| formula | space group | method | result |
|---|---|---|---|
| Ca$_2$Fe$_2$O$_5$ (dicalcium ferrite) | Pmc2$_1$, No. 26 | DFT (r2SCAN) | volume of the conventional unit cell (18 atoms) 226.8 Å³ |
| ThAl | Cmcm | DFT (r2SCAN) | volume of the conventional unit cell 215.1 Å³; number of formula units Z 4 |
| NbTaCr2C4 | R-3m | DFT (PBEsol) | volume of the conventional unit cell (hexagonal axes) 234.1 Å³; number of atoms in the cell 24 |
| Be1 Hg1 Te2 | Pna2$_1$, No. 33 | r2SCAN+rVV10 | volume of the conventional unit cell 443.2 Å³; number of formula units Z 4 |
| Ir1 Ta2 Ti1 | Fm$\bar{3}$m, No. 225 | PET-MAD-S 1.6 (machine-learned potential) | volume of the conventional unit cell (Z = 4) 259.8 Å³ |
| Ca1 Gd3 N8 Tb4 | R$\bar{3}$m, No. 166 | DFT (r2SCAN) | volume of the conventional unit cell (hexagonal axes, 48 atoms) 727.2 Å³ |
| Cu1 F1 P1 Sn1 | P4/mmm, No. 123 | LDA+U | volume of the conventional unit cell 65.38 Å³; number of atoms in the cell 4 |
| ZrSiTe | P4/nmm | r2SCAN+D4 | volume of the conventional unit cell (Z = 2) 135.6 Å³ |